r2SCAN+U gives SrMnO2I (space group #63) an isochoric specific heat at 298 K of 0.347 J/(g K).

r2SCAN+rVV10 gives GeSb2Te4 (space group #160) (at T = 300 K) a median speed (heat carriers along the best direction) of 1.0 km/s and a median lifetime (heat carriers along the best direction) of 10 ps.

HSE06 gives P replacing As (P(As)) in MgPd7As2Te2 (space group #139) (site fraction 1/4) a density of states within about 0.4 eV of the Fermi level of 0.319 states/eV per atom.

LDA predicts that ZnNi2Sb (space group #225) has a lowest optical phonon at the zone centre (negative if imaginary) of 135.5 cm⁻¹.

r2SCAN predicts that La2Sc3O7 (space group #12) has a magnetic moment of 0.00 μB per atom.

r2SCAN predicts that the (0001) surface of CaIn2 (space group #194) has a surface energy of 0.80 J/m².

r2SCAN+rVV10 gives the (10-10) surface of KAu3SnSi2Te6 (space group #149) a surface energy of 0.27 J/m².

HSE06 + spin-orbit coupling predicts that holes in BaSrAuP (space group F-43m) has a highest power factor over relaxation time (with a coefficient of at least 100 microvolt per K, 300 K) of 21 ×10¹⁰ W/(m K² s).

r2SCAN+U shifted to the HSE06 gap gives Fr2NaMoF6 (space group Fm-3m) a refractive index at long wavelengths of 1.63, an electronic permittivity of 2.65, a refractive index at 589 nm of 1.64, a Abbe number of 63, an onset of direct absorption at 1 per μm of 7.46 eV and a calculated onset above band gap of 2.93 eV.

r2SCAN gives BaSr2F6 (space group #139) a field gradient Vzz (Ba) of -7.65 ×10²¹ V/m², a field gradient's asymmetry (Ba) of 0.00, a quadrupole coupling size (Ba) of 43.6 MHz, a highest NQR line (Ba) of 21.8 MHz, a field gradient Vzz (Sr) of 1.31 ×10²¹ V/m² and a field gradient's asymmetry (Sr) of 0.00.

r2SCAN+U predicts that SrMnO3 (space group C2221) has a density of 5.42 g/cm³.

r2SCAN+rVV10 with HSE06 band edges predicts that a ScPd3(111)/BaPdS2(110) Schottky contact (remark: this method failed a lab check: a barrier's change between two metals on one substrate) has an electron barrier of -0.06 eV and a hole barrier of 1.26 eV.

r2SCAN predicts that Ca2Rh3Ir3B4 (space group #10) has a reflectance (450 nm) of 41 %, a reflectance (550 nm) of 48 %, a reflectance (633 nm) of 44 % and a reflectance (650 nm) of 44 %.

PBEsol gives Mg3PdCu (space group #63) (compare: mixture) a volume in PBEsol of 16.69 Å³ per atom and a formation energy in PBEsol of -0.316 eV per atom.

r2SCAN gives ZrTi3N4 (space group Pm-3m) a mean linear thermal expansion at 300 K of 8.8 ppm/K, a mean linear thermal expansion from 300 to 1000 K of 10.2 ppm/K, a fully quasi harmonic thermal expansion at 300 K of 9.4 ppm/K, an electrons part of thermal expansion of 0.1 ppm/K, a mean Gruneisen parameter at 300 K of 2.27 and a thermal pressure at 300 K of 7.2 MPa/K.

PBEsol predicts that TaTiW4Mo2 (space group #115) has a lowest optical phonon at the zone centre (negative if imaginary) of 123.5 cm⁻¹, a resistivity from phonons at 300 K (in the basal plane) of 4.753 μΩ cm, a resistivity from phonons at 300 K (along c) of 4.727 μΩ cm, an electron-phonon coupling constant λ of 0.218 and an electrons' mean free path at 300 K of 18.11 nm.